CrHPO₃·2H₂O (P2₁2₁2₁, No. 19) by r²SCAN+U -> b-axis electron effective mass 2.8 m₀, effective mass of electrons along the crystallographic c axis 33 m₀
La₂GaN₃ (C2/c, No. 15) by r2SCAN -> b-axis electron effective mass 0.94 m₀, electron effective mass m* along a direction tilted 19° from the reciprocal axis a* 1.1 m₀, m_e* (19° from [001]) 1.6 m₀
Cs₂Ce₂VSe₆ (C2/m, No. 12) by r²SCAN+rVV10 -> b-axis electron effective mass 43 m₀
Cs₂TbYS₄ (P3̄m1, No. 164) by r²SCAN+rVV10 -> in-plane electron effective mass m*_ab 0.48 m₀, effective mass of electrons along the crystallographic c axis 0.56 m₀
MnFeSe₂ (P4̄m2, No. 115) by r²SCAN+rVV10 -> in-plane electron effective mass m*_ab 1.4 m₀, effective mass of electrons along the crystallographic c axis 39 m₀
Ba₄CoNbO₈ (Cmmm, No. 65) by r²SCAN+U -> b-axis electron effective mass 12 m₀, electron effective mass along a 32 m₀
K₂ScNpTe₄ (P2/m, No. 10) by r²SCAN+rVV10 -> b-axis electron effective mass 0.34 m₀, effective mass of electrons at an angle of 10° to [101] 0.89 m₀, effective mass of electrons at an angle of 4° to [101̄] 2.0 m₀
CsAuThTe₃ (Cmcm, No. 63) by r²SCAN+rVV10 -> electron effective mass along a 0.53 m₀, effective mass of electrons along the crystallographic c axis 2.2 m₀, b-axis electron effective mass 5.1 m₀